Crystal; Space group; System; Functional; Result
MoNiP; Pnma; -; PBEsol+DMFT; electronic heat capacity coefficient γ 6.432 mJ/(mol K²)
Y2Rh6BC; Fm-3m; -; PBEsol+DMFT; electronic heat capacity coefficient γ 20.03 mJ/(mol K²)
Pd6Zn5In; Cmmm; -; r²SCAN; "energy above hull 17 meV/atom; cohesive energy 3.44 eV/atom; states at Fermi level 0.24 per eV per atom; unenhanced Sommerfeld coefficient 6.8 mJ/(mol K²); density 10.29 g/cm³"
Be2AsN3; Cmc21; -; PET-OMAD-S (machine-learned potential); "lowest optical phonon at the zone centre (negative if imaginary) 198.8 cm⁻¹; mean linear thermal expansion coefficient at 300 K 4.275 10⁻⁶/K; mean Grüneisen parameter at 300 K 0.899; heat capacity at constant pressure at 300 K 85.32 J/(mol K); entropy at 298.15 K 55.248 J/(mol K)"
TiWCr4; F-43m; -; r²SCAN; "energy above hull 162 meV/atom; cohesive energy 4.29 eV/atom; states at Fermi level 0.88 per eV per atom; unenhanced Sommerfeld coefficient 12.48 mJ/(mol K²); density 9.35 g/cm³; formation energy with spin-orbit coupling 0.148 eV/atom"
Ni2IrZn4; I4/mmm; -; r²SCAN; "energy above hull 37 meV/atom; cohesive energy 3.42 eV/atom; states at Fermi level 0.34 per eV per atom; unenhanced Sommerfeld coefficient 5.67 mJ/(mol K²); density 9.85 g/cm³; formation energy with spin-orbit coupling -0.231 eV/atom"
La2Au3Al4Si; P-4m2; -; r²SCAN; "energy above hull 28 meV/atom; cohesive energy 4.48 eV/atom; states at Fermi level 0.35 per eV per atom; unenhanced Sommerfeld coefficient 8.3 mJ/(mol K²); density 8.15 g/cm³; formation energy with spin-orbit coupling -0.793 eV/atom"
Co3Si; -; (100) film, about 8 Å thick; PBEsol+DMFT; electronic heat capacity coefficient γ 43.44 mJ/(mol K²)
MoFe2Pt5; Pbam; -; r²SCAN; "energy above hull 68 meV/atom; cohesive energy 5.70 eV/atom; states at Fermi level 0.63 per eV per atom; unenhanced Sommerfeld coefficient 11.92 mJ/(mol K²); density 16.77 g/cm³; formation energy with spin-orbit coupling -0.264 eV/atom"
Hf2Ni; I4/mcm; -; r²SCAN; "isochoric heat capacity (50 K) 31.2 J/(mol K); isochoric heat capacity (100 K) 56.7 J/(mol K); isochoric heat capacity (200 K) 69.3 J/(mol K); isochoric heat capacity (298 K) 72.3 J/(mol K); isochoric heat capacity (600 K) 74.1 J/(mol K); isochoric heat capacity (1000 K) 74.7 J/(mol K)"
SrAlGeH; P3m1; -; r²SCAN; "isochoric heat capacity (50 K) 23.2 J/(mol K); isochoric heat capacity (100 K) 46.0 J/(mol K); isochoric heat capacity (200 K) 65.2 J/(mol K); isochoric heat capacity (298 K) 74.4 J/(mol K); isochoric heat capacity (600 K) 89.2 J/(mol K); isochoric heat capacity (1000 K) 95.2 J/(mol K)"
MgPdV2O6; C2/m; -; PET-MAD, harmonic, on a structure that the potential relaxed and DFT didn't; "ratio of the lowest phonon gap's upper edge to its lower (1 if there is no gap) by a learned potential 1.03; zero-point energy by a learned potential 69.4 meV per atom; vibrational entropy at 298 K by a learned potential 204 J/(mol K)"
Pd3Te4; C2/m; -; r2SCAN, harmonic, at constant volume; harmonic heat capacity at 298 K by r2SCAN 170.1 J/(mol K)
Cs3GaSn4; Pmmn; -; r²SCAN; "energy above hull 30 meV/atom; cohesive energy 2.55 eV/atom; states at Fermi level 0.39 per eV per atom; unenhanced Sommerfeld coefficient 7.36 mJ/(mol K²); density 4.58 g/cm³; formation energy with spin-orbit coupling -0.307 eV/atom"
EuPdP; P63/mmc; -; r²SCAN; "energy above hull 0.0 meV/atom; cohesive energy 4.44 eV/atom; states at Fermi level 1.26 per eV per atom; unenhanced Sommerfeld coefficient 8.88 mJ/(mol K²); density 7.76 g/cm³"
(100)-oriented ZrCo2As2 surface; P4/nmm; film thickness 5.9 Å; PBEsol+DMFT; electronic heat capacity coefficient γ 20.650 mJ/(mol K²)